Cu2TeS3 (Cm) was studied in r2SCAN+rVV10, where its volume of the unit cell equals 232.4 Å³, its number of formula units Z equals 2 and its volume per atom equals 19.37 Å³.
Within HSE06, Ir7Cd (Fm-3m) is found to have a volume of the unit cell of 463.1 Å³, a number of formula units Z of 4 and a volume per atom of 14.47 Å³.
Within MACE-MPA-0 (machine-learned potential), TaNbPd (P4/nmm) is found to have a volume of the unit cell (Z = 2) of 102.3 Å³.
Ag2GeTeS2 (Imm2) was studied in r2SCAN, where its volume of the unit cell equals 303.2 Å³ and its number of atoms in the cell equals 12.
Within r2SCAN, AgCuPt (F-43m) is found to have a volume of the unit cell (Z = 4) of 198.6 Å³ and a volume per atom of 16.55 Å³.
Cd3S2O (Cc) was studied in PBEsol, where its volume of the unit cell (24 atoms) equals 507.8 Å³.
Within r2SCAN, GdSeF (P4/nmm) is found to have a volume of the unit cell (Z = 2) of 109.9 Å³.
Cd2HfSnO6 (R3) was studied in optB88-vdW, where its volume of the unit cell (hexagonal axes, 30 atoms) equals 385.1 Å³.
AlB3P4 (P-6m2) was studied in LDA, where its volume of the unit cell (Z = 1) equals 140.5 Å³ and its volume per atom equals 17.56 Å³.
MgBeCl4 (Cmcm) was studied in HSE06, where its volume of the unit cell (24 atoms) equals 510.7 Å³ and its volume per atom equals 21.28 Å³.
Within MS2, wurtzite copper hydride is found to have a volume of the unit cell (4 atoms) of 31.08 Å³ and a volume per atom of 7.770 Å³.
Ta3Ir (Pm-3n) was studied in PBEsol, where its volume of the unit cell equals 133.9 Å³, its number of atoms in the cell equals 8 and its volume per atom equals 16.73 Å³.